First-principles data

Calculations on CsCl-type PdMn with GGA-PBEsol (remark: not the ground state) yield a conventional cell volume of 28.98 Å³ and a number of atoms in the cell of 2.
With r²SCAN, we obtain for CoPd2Cu [R3m] a unit cell volume (hexagonal axes, Z = 3) of 160.0 Å³.
With AM05, we obtain for rhombohedral Al2Ga3Sb3As2 [R3m] a unit cell volume (hexagonal axes) of 806.8 Å³ and a number of formula units Z of 3.
With HSE, we obtain for In2Ga2AlP5 [Imm2] a volume of the unit cell of 447.8 Å³ and a number of atoms in the cell of 20.
With GGA-PBEsol, we obtain for monoclinic Cu4Co [C2/m] a cell volume of 111.2 Å³, a number of atoms in the cell of 10 and a volume per atom of 11.12 Å³.
With rev-vdW-DF2, we obtain for trigonal GaInN2 [P3m1] a volume of the conventional unit cell of 54.70 Å³ and a number of formula units Z of 1.
With HSE, we obtain for monoclinic CuRb3O2 [P2_1/c] a cell volume V of 576.5 Å³ and a number of atoms in the cell of 24.
With r²SCAN, we obtain for tetragonal In2MgTe4 [P-42m] a cell volume of 252.4 Å³ and a number of atoms in the cell of 7.
Calculations on δ-WN [P-6m2] with GGA-PBEsol yield a cell volume (Z = 1) of 20.20 Å³.
With GGA-PBEsol, we obtain for Ca4HfZr3S12 [Pm] a conventional cell volume of 418.1 Å³ and a number of formula units Z of 1.
With WC, we obtain for hexagonal ScLaO3 [P-6m2] a unit cell volume (Z = 1) of 91.63 Å³ and a volume per atom of 18.33 Å³.
With r²SCAN, we obtain for orthorhombic AuBa2 [Cmce] a cell volume V (Z = 4) of 607.8 Å³.
Calculations on orthorhombic InBa2SbTe5 [Pnma] with r²SCAN+rVV10 yield a cell volume (36 atoms) of 1302 Å³ and a volume per atom of 36.16 Å³.
Calculations on orthorhombic WTa14Zr [Cmmm] with r²SCAN yield a unit cell volume of 579.8 Å³ and a number of atoms in the cell of 32.
With r²SCAN, we obtain for orthorhombic Ir3Rh3Mn2 [Pmmm] a unit cell volume of 110.4 Å³ and a number of formula units Z of 1.
With r²SCAN, we obtain for RbCuCl2F [I4/mcm] a cell volume (Z = 4) of 434.0 Å³ and a volume per atom of 21.70 Å³.
With r²SCAN, we obtain for trigonal Zn2MgLaGe2 [P-3m1] a cell volume of 119.2 Å³ and a number of atoms in the cell of 6.
Calculations on tetragonal K5Cs2O2Cl3 [I4/mmm] with r²SCAN+rVV10 yield a conventional cell volume of 709.7 Å³ and a number of atoms in the cell of 24.
Calculations on monoclinic ScAgCl4 [C2/m] with r²SCAN+rVV10 yield a cell volume V of 290.8 Å³ and a number of atoms in the cell of 12.
Calculations on orthorhombic C10H4AgN2S8 [Pnnm] with r²SCAN+rVV10 yield a unit cell volume of 726.0 Å³ and a number of atoms in the cell of 50.
With r²SCAN, we obtain for orthorhombic TlCaSr [Pnma] a unit cell volume (12 atoms) of 430.9 Å³.
Calculations on Heusler FeCo2Si with SevenNet-l3i5 (machine-learned potential) yield a unit cell volume (Z = 4) of 178.4 Å³.
With r²SCAN, we obtain for triclinic SnO2 [P1] a volume of the unit cell of 328.7 Å³ and a number of atoms in the cell of 12.
With AM05, we obtain for CuAl2-type NiTa2 a unit cell volume (Z = 4) of 181.9 Å³ and a volume per atom of 15.15 Å³.
With r²SCAN+rVV10, we obtain for monoclinic C7H6INO4S [P2_1/c] a volume of the conventional unit cell of 946.4 Å³ and a number of atoms in the cell of 80.
With r²SCAN, we obtain for rhombohedral TiZnF6 [R-3] a unit cell volume (hexagonal axes) of 305.3 Å³ and a number of atoms in the cell of 24.
With r²SCAN, we obtain for monoclinic Bi2S3O12 [C2/c] a cell volume V of 971.0 Å³, a number of atoms in the cell of 68 and a volume per atom of 14.28 Å³.
With MACE-MPA-0 (machine-learned potential), we obtain for monoclinic Pt3Ge [C2/m] a unit cell volume (Z = 4) of 248.9 Å³.
Calculations on Sn4Si3C [P3m1] with GAM yield a unit cell volume (Z = 1) of 202.3 Å³ and a volume per atom of 25.29 Å³.
Calculations on tetragonal NiCoMgLiGe2 [P4mm] with r²SCAN yield a volume of the conventional unit cell of 180.5 Å³ and a number of atoms in the cell of 12.
Calculations on tetragonal IrRuGeSi [P4mm] with GGA-PBEsol yield a volume of the conventional unit cell of 53.54 Å³, a number of formula units Z of 1 and a volume per atom of 13.39 Å³.
Calculations on monoclinic ZnCuSrF7 [C2/c] with r²SCAN yield a unit cell volume of 969.6 Å³, a number of formula units Z of 8 and a volume per atom of 12.12 Å³.